DFT results

[HSE06 hybrid DFT] NaVO₂(SeO₄)·H₂O (P2₁/c, no. 14): formation energy = -1.41 eV/atom
[r²SCANh] Ga₇InO₁₂ (P1̄, no. 2): formation energy = -2.07 eV/atom
[PET-MAD-S 1.6+D3(BJ) (machine-learned potential)] GaIn₃N₂As₂ (Cm, no. 8), (010) plane strained biaxially by -0.5%: lowest q = 0 optical phonon frequency ν_opt (minus sign if imaginary) = 53.40 cm-1
[r²SCAN with HSE06 band edges] half-Heusler BiPdHo, Sb_Bi defect, at the defect's most favorable μ limit: ΔHf (EF = E_VBM + Eg/2) = 0.03 eV
[r2SCAN meta-GGA] Zn₂PdMgLa (Imm2, no. 44): bulk modulus K = 70 GPa
[r²SCAN+rVV10 with HSE06 band edges] Al(111) on BaF2(110) (fluorite structure): n-type Schottky barrier = 2.53 eV
[DFT (PBEsol)] AlIn₂As₂Sb (Cm, no. 8): elastic-constant Debye temperature TD = 249.8 K
[DFT (PBEsol)] VTa₂N₃ (P6̄2c, no. 190): single-crystal elastic constant C33 = 682.7 GPa, single-crystal elastic constant C44 = 189.4 GPa, Hill-averaged Poisson ratio = 0.256, isotropic aggregate VP = 6.835 km/s, vt (polycrystal) = 3.914 km/s, elastic-constant Debye temperature TD = 590.7 K
[r2SCAN meta-GGA] Ir3Ni (P-6m2): calculated density = 19.60 g/cm³, avg. NN distance rNN = 2.600 angstrom, unit-cell parameter a = 2.707 angstrom, lattice parameter c = 8.483 angstrom, average nearest-neighbor distance at the 12-coordinate Ir site = 2.682 angstrom
[r2SCAN meta-GGA] Cr₂ZnO₇ (P2₁, no. 4): ∂Eg/∂p = -52.8 meV/GPa, calculated volumetric deformation potential of the energy gap = 0.58 eV, calculated hydrostatic deformation potential of the lowest direct gap (dE/d ln V) = 0.09 eV, bulk modulus −V(∂P/∂V) = 10.9 GPa
[r2SCAN meta-GGA] Ga₅PtY (P4/mmm, no. 123): V/N = 18.4 Å³/atom
[HSE06 hybrid DFT] Cs2WI6 (Fm-3m): calculated Eg^dir = 1.16 eV
[r2SCAN meta-GGA] (010) Y₄N₂Te₂Se surface (C2/m, no. 12), outermost layer Y₄N₂Te₂Se, subsurface Y₄N₂Te₂Se, from the bulk band edges: E_vac − E_VBM = 3.94 eV
[r2SCAN meta-GGA] Sn₂HgMgSb₄ (I4̄, no. 82): V/N = 34.9 Å³/atom
[r2SCAN meta-GGA] K2PbHgO4 (P2/m): Pb quadrupolar asymmetry parameter ηQ = 0.98
[r2SCAN meta-GGA] GaCuPd₃ (Cmcm, no. 63): optical reflectivity R at 450 nm = 51 %, optical reflectivity R at 550 nm = 57 %, optical reflectivity R at 633 nm = 61 %, optical reflectivity R at 650 nm = 61 %
[r2SCAN meta-GGA] Sc₈SbAs₃Te₄ (R3̄m, no. 166): wavelength of the reflectance dip = 490 nm, reflectivity at the bottom of the spectral dip = 32 %
[r²SCAN+rVV10 with HSE06 band edges] Fm-3m HfO2(110) on Amm2 BaTiO3(010): ΔEv (HfO₂ relative to BaTiO₃) = 0.372 eV, ΔEc (HfO₂ relative to BaTiO₃) = 2.29 eV
[HSE06 hybrid DFT] YFeO3 (R-3c) (remark: doubtful): calculated band gap Eg = 2.02 eV [experiment: YFeO3 (Pnma): band gap 2.6 eV (n-type)]
[r²SCAN, of the electrons alone, at long wavelengths] HfMgNd₂O₆ (P2₁/c, no. 14): birefringence Δn = 0.059, n = 2.054
[r²SCAN+rVV10] C16H10AgClN2O4 (Pc): n-type DOS effective mass = 3.3 mₑ, effective density of states in the conduction band at 300 K = 1.5e+20 cm⁻³, energy difference between the first and second conduction bands = 0.13 eV, hole effective mass = 5.9 mₑ, mh* (DOS) = 11 mₑ, hole effective density of states (Nv) at 300 K = 8.6e+20 cm⁻³
[WC] PbOsF6 (R-3): net magnetic moment μ = 0.25 Bohr magnetons per atom
[HSE06 hybrid DFT] Y₆SrTe₈ (Fm3̄m, no. 225): calculated band gap Eg = 0.00 eV
[r²SCAN+rVV10] Ag₂TlIBr₂ (P2₁/m, no. 11): V/N = 30.3 Å³/atom